{"formula": "NbAu2", "sg": "No. 191", "case": "(10-10) surface plane, 8.0 Å film", "xc": "PBEsol", "DOS within ~0.2 eV of E_F [states/eV per atom]": 0.920}
{"formula": "BeMn3Se4", "sg": "No. 160", "case": "on the lattice of BeZn3Se4", "xc": "SOGGA", "DOS within ~0.2 eV of E_F [states/eV per atom]": 0.439, "electron spin polarization in an energy window around E_F [%]": -32.71, "largest atomic spin magnetic moment [μB]": 4.197}
{"formula": "Pb2TiS3Se3", "sg": "No. 156", "case": "on the lattice of Sn2TiS3Se3", "xc": "SCAN", "DOS within ~0.2 eV of E_F [states/eV per atom]": 0.210}
{"formula": "PtPb2", "sg": "No. 225", "case": "on the lattice of PtIn2", "xc": "HSE06", "DOS within ~0.2 eV of E_F [states/eV per atom]": 0.319, "Fermi velocity averaged over the Fermi surface [10⁵ m/s]": 11.36}
{"formula": "Ca2MgNi4In3", "sg": "P-4m2", "xc": "PBEsol", "DOS within ~0.2 eV of E_F [states/eV per atom]": 0.608}
{"formula": "Ti5Cu3Al2", "sg": "P3m1", "xc": "r2SCAN", "DOS within ~0.2 eV of E_F [states/eV per atom]": 0.735}
{"formula": "MgBeSbH", "sg": "No. 156", "xc": "LDA", "DOS within ~0.2 eV of E_F [states/eV per atom]": 0.136}
{"formula": "LaTi2Ga2", "sg": "No. 139", "case": "on the lattice of LaSc2Ga2", "xc": "LAK", "DOS within ~0.2 eV of E_F [states/eV per atom]": 0.856, "electron spin polarization in an energy window around E_F [%]": 13.04, "largest atomic spin magnetic moment [μB]": 0.897}
{"formula": "Ca4SiGe3", "sg": "No. 8", "case": "on the lattice of Sr4SiGe3", "xc": "PBEsol", "DOS within ~0.2 eV of E_F [states/eV per atom]": 0.469, "Hill shear modulus [GPa]": 24.10, "VRH-averaged elastic modulus E [GPa]": 54.30, "VRH Poisson's ratio": 0.127, "longitudinal wave velocity of the polycrystalline aggregate [km s⁻¹]": 4.295, "transverse acoustic velocity v_T in polycrystalline form [km s⁻¹]": 2.808}
{"formula": "BaLu3", "sg": "No. 123", "case": "on the lattice of BaLa3", "xc": "LAK", "DOS within ~0.2 eV of E_F [states/eV per atom]": 1.918, "Fermi velocity averaged over the Fermi surface [10⁵ m/s]": 1.704}
{"formula": "CoAu3Ta4", "sg": "No. 164", "xc": "HSE06", "DOS within ~0.2 eV of E_F [states/eV per atom]": 0.413}
{"formula": "PtAl", "sg": "P3m1", "xc": "PBEsol", "DOS within ~0.2 eV of E_F [states/eV per atom]": 0.383, "intraband plasma frequency ω_p (isotropic average) [eV]": 4.719, "ab-plane unscreened plasma frequency [eV]": 4.911, "c-axis Drude plasma frequency [eV]": 4.311, "orientation-averaged ρλ product [10⁻¹⁶ Ω m²]": 14.27, "ρ_0λ within the basal plane [10⁻¹⁶ Ω m²]": 12.76}
{"formula": "Nb8Pd", "case": "(001) surface slab, about 14 Å thick ({110} on the underlying cubic axes)", "xc": "HISS+SOC", "DOS within ~0.2 eV of E_F [states/eV per atom]": 0.821}
{"formula": "NbIr", "case": "(001) surface slab, about 10 Å thick, with Ta for the outermost Nb", "xc": "r2SCAN", "DOS within ~0.2 eV of E_F [states/eV per atom]": 0.681}
{"formula": "VRh2Ga", "sg": "No. 139", "xc": "r2SCAN+D3(BJ)-ATM", "DOS within ~0.2 eV of E_F [states/eV per atom]": 0.622, "Fermi velocity averaged over the Fermi surface [10⁵ m/s]": 3.398, "electron spin polarization in an energy window around E_F [%]": 46.38, "largest atomic spin magnetic moment [μB]": 0.856}
{"formula": "CrV2Te4", "sg": "No. 12", "xc": "optPBE-vdW", "DOS within ~0.2 eV of E_F [states/eV per atom]": 0.675, "electron spin polarization in an energy window around E_F [%]": 8.65, "largest atomic spin magnetic moment [μB]": 2.850}
{"formula": "Fe2CrCSn", "sg": "No. 123", "case": "-3% uniaxial strain along [001]", "xc": "r2SCAN+rVV10", "DOS within ~0.2 eV of E_F [states/eV per atom]": 0.727, "electron spin polarization in an energy window around E_F [%]": -42.41, "largest atomic spin magnetic moment [μB]": 2.255}
{"formula": "La3Pt2NiSn3", "sg": "P-62m", "xc": "HSEsol", "DOS within ~0.2 eV of E_F [states/eV per atom]": 0.277}
{"formula": "A15 V3Ge", "sg": "Pm-3n", "case": "-1.2% uniaxial strain along [110]", "xc": "PBEsol", "DOS within ~0.2 eV of E_F [states/eV per atom]": 1.511, "total energy per atom referenced to zero strain [meV atom⁻¹]": 0.058, "uniaxial stress (+ tensile, − compressive) [GPa]": -1.150}
{"formula": "TaNb5", "sg": "No. 65", "xc": "PBEsol", "DOS within ~0.2 eV of E_F [states/eV per atom]": 1.438, "Hill shear modulus [GPa]": 38.45, "VRH-averaged elastic modulus E [GPa]": 108.0, "intraband plasma frequency ω_p (isotropic average) [eV]": 8.441, "orientation-averaged ρλ product [10⁻¹⁶ Ω m²]": 4.318, "VRH Poisson's ratio": 0.404}
{"formula": "VCr2", "sg": "No. 139", "xc": "MS2", "DOS within ~0.2 eV of E_F [states/eV per atom]": 0.495, "Fermi velocity averaged over the Fermi surface [10⁵ m/s]": 5.359}
{"formula": "VZrS3Te", "sg": "No. 156", "xc": "OFR2", "DOS within ~0.2 eV of E_F [states/eV per atom]": 0.493, "electron spin polarization in an energy window around E_F [%]": 70.30, "largest atomic spin magnetic moment [μB]": 1.395}
{"formula": "CaLaGaPb", "sg": "No. 38", "xc": "r2SCAN+SOC", "DOS within ~0.2 eV of E_F [states/eV per atom]": 0.499, "Fermi velocity averaged over the Fermi surface [10⁵ m/s]": 3.313}
{"formula": "Pt3Cu3Ga2", "sg": "No. 47", "xc": "BEEF-vdW", "DOS within ~0.2 eV of E_F [states/eV per atom]": 0.271}
{"formula": "Re3Sn", "sg": "No. 223", "xc": "HSE06", "DOS within ~0.2 eV of E_F [states/eV per atom]": 0.854}
{"formula": "NiAuIn", "sg": "F-43m", "xc": "r2SCAN", "DOS within ~0.2 eV of E_F [states/eV per atom]": 0.527, "Fermi velocity averaged over the Fermi surface [10⁵ m/s]": 7.637, "intraband plasma frequency ω_p (isotropic average) [eV]": 7.047, "orientation-averaged ρλ product [10⁻¹⁶ Ω m²]": 8.135}
{"formula": "Ba2Zn2SiSn", "sg": "No. 187", "xc": "r2SCAN+SOC", "DOS within ~0.2 eV of E_F [states/eV per atom]": 0.240}
{"formula": "La3Mg4Lu", "sg": "No. 123", "xc": "HSE06", "DOS within ~0.2 eV of E_F [states/eV per atom]": 0.924}
{"formula": "Rh5Pt2", "sg": "No. 139", "xc": "r2SCAN+SOC", "DOS within ~0.2 eV of E_F [states/eV per atom]": 1.384}
{"formula": "Ta2CSb2", "sg": "No. 166", "case": "2D slab, 2 layers", "xc": "r2SCAN+rVV10", "DOS within ~0.2 eV of E_F [states/eV per atom]": 0.405}
{"formula": "Zr2SSe2Te", "sg": "No. 156", "case": "on the lattice of Ge2SSe2Te", "xc": "r2SCAN+rVV10", "DOS within ~0.2 eV of E_F [states/eV per atom]": 0.244}
{"formula": "BaNiRhGe2", "sg": "No. 119", "xc": "vdW-DF3-opt1", "DOS within ~0.2 eV of E_F [states/eV per atom]": 0.645}